First-principles data

## F₂Na₉O₂₀Si₄U₃ in No. 10
r2SCAN+U results
Bader partial charge averaged over Na sites: 0.89 e
Bader partial charge averaged over U sites: 3.00 e
Bader partial charge averaged over Si sites: 3.32 e
Bader partial charge averaged over O sites: -1.43 e
Bader partial charge averaged over F sites: -0.89 e